First-principles data

Crystal; Symmetry; Case; Method; Remark; Result
GaAl7; Fm-3m; -; r2SCAN; -; "ratio of absorption cross-section to particle volume for a small sphere suspended in water at wavelengths of 400 to 700 nm 2.5 μm²/μm³; ratio of absorption cross-section to particle volume for a small sphere suspended in water at wavelengths of 700 to 1350 nm 1.0 μm²/μm³"
HgZn3MnZr; R3m; -; HSE06; -; magnetic moment 0.3 Bohr magnetons per atom
HfLa2N2Te2; I4/mmm; -; r2SCAN; -; "frequency ω of the strongest infrared-active mode 35 cm-1; intensity of the strongest infrared line 5878 km/mol; total infrared absorption intensity 11643 km/mol; highest polar LO phonon frequency 564 cm-1"
MnFePt2Ni4; P-4m2; 2 + 2 superlattice; PBEsol; -; "mean density of states in a window of roughly ±0.4 eV centred on EF 1.302 states/eV per atom; spin polarisation of the electronic states near the Fermi level -1.50 %; highest spin magnetic moment among all atomic sites 2.964 μ_B"
CsKNaSb; P-3m1; -3% uniaxial strain along [11-20]; HSE06; -; average transverse strain 1.007 %
La2HfN2S2; I4/mmm; -; r2SCAN + SOC; The undoped crystal's own electrons and holes change the coefficient by 10 μV/K or more up to 10¹⁸ per cm³ at 900 K, and the second set's often at heavier doping and lower temperature too. Those values hang on the gap, and on giving electrons and holes the same relaxation time. r2SCAN usually makes a gap too narrow. HSE06 gives these bands a gap of 1.62 eV; "Seebeck tensor component Saa at 600 K without doping 84 μV K⁻¹; Seebeck tensor component Saa at 900 K without doping 64 μV K⁻¹; intrinsic c-axis thermopower at 600 K -697 μV K⁻¹; intrinsic c-axis thermopower at 900 K -637 μV K⁻¹"
IrCa4O6; R-3c; indium atom occupying a calcium lattice site (8-fold site), site fraction 1/16; r2SCAN; -; substitutional energy 3.8 eV
ZnCu2SiTeS3; Cm; hydrogen in an interstitial position; r2SCAN with HSE06 band edges; -; "(-/+) charge transition level above the VBM 0.58 eV; (-/+) charge transition level below the CBM 1.26 eV"